DFT results

Task: estimate the PBEsol+DMFT result for Nb$_{3}$MoCo$_{2}$Cu$_{2}$ (space group P4mm).
Answer: γ 30.096 mJ/(mol K²)

Q: What does PBEsol+DMFT give for MoCo$_{8}$ (space group I4/mmm)?
A: The γ is 71.766 mJ/(mol K²).

Q: What does PBEsol+DMFT give for the (100) surface of Ti3Ru4Al (space group I4/mmm) (6.4 Å film)?
A: The γ is 17.240 mJ/(mol K²).

Q: What does PBEsol+DMFT give for Ba2Ag2TiSe4S (space group Cm) (on the lattice of Ba2Ag2ZrSe4S)?
A: The γ is 1.96 mJ/(mol K²).

Task: estimate the PBEsol+DMFT result for Ti$_{2}$RhZn (space group Fm$\bar{3}$m).
Answer: γ 12.844 mJ/(mol K²)

Q: What does PBEsol+DMFT give for TaNbW$_{2}$C$_{2}$ (space group P3m1)?
A: The γ is 4.848 mJ/(mol K²).

Q: What does PBEsol+DMFT give for Ni$_{7}$Ge (space group Fm$\bar{3}$m)?
A: The γ is 79.664 mJ/(mol K²).

Q: What does PBEsol+DMFT give for LiCo$_{2}$SbSe$_{4}$ (space group I$\bar{4}$2m) (under biaxial strain of -1.5% in the (001) plane)?
A: The γ is 39.928 mJ/(mol K²).